Computed values

compound, space group, method, B0 [GPa], measured
Y3LuO8, Cm, MACE-MPA-0 (machine-learned potential), 156, -
YBCO (Ba2YCu3O7), -, "rVV10, Reuss's bound, as under hydrostatic pressure", 114, "bulk modulus = 70.8 GPa (295 K, bulk YBCO with microcracks)"
La6Sb2Se3S, C2, DFT (PBEsol), 70, -
K2Cd(CN)4, Fd-3m, PBE0, 15, -
CaHfZrN3, P3m1, DFT (PBEsol), 205, -
ScRh3Ga2, Cmmm, DFT (r2SCAN), 188, -
Ca3Pt8Au, R3m, DFT (r2SCAN), 156, -
Ge3Te4, R-3m, r²SCAN+rVV10, 38, -
AgNTe2, Cmmm, r²SCAN+rVV10, 13, -
Ni2TiSi, P63/mmc, DFT (r2SCAN), 200, -
Cs2Ba2OTe2, I4/mmm, DFT (r2SCAN), 23, -
beta-Rb2C2O4, -, DFT (r2SCAN), 32, -
Mg3HgSe4, Pmn21, r²SCAN+rVV10, 51, -
KZn2(BO3)Br2, R32, DFT (r2SCAN), 35, -
TaVGaC, P63mc, DFT (r2SCAN), 196, -
Sc2ZrGa, Pmmm, PET-OMat-S (machine-learned potential), 67, -
Hf2TaVGe2, Immm, DFT (r2SCAN), 166, -
K2Ni2(SO4)3, P213, r²SCAN+U, 67, -
PbMoO3(SeO3), P-1, DFT (r2SCAN), 49, -
Cs3KTl2H6, P-3m1, r²SCAN+rVV10, 15, -
Ba2Se3S, P1, r²SCAN+rVV10, 36, -
C12H20CoN2O12, P-1, r²SCAN+U+rVV10, 24, -
Ba4La8Zn3FeO20, P-42m, r²SCAN+U, 117, -
LaBiO2, R-3m, MACE-MPA-0 (machine-learned potential), 88, -
Ca3Al2Si2, Immm, DFT (r2SCAN), 53, -
Sr2PtAuN, P4/mmm, DFT (r2SCAN), 74, -
W2Mn3Si, R-3m, DFT (r2SCAN), 252, -
PdGa2Br8, C2/m, r²SCAN+rVV10, 11, -
Na3BiSe3, P213, DFT (r2SCAN), 22, -
CaCuAu, C2/m, DFT (r2SCAN), 72, -
BaMg2AuSi, I4mm, DFT (r2SCAN), 54, -
CuZn3, P3m1, DFT (r2SCAN), 112, -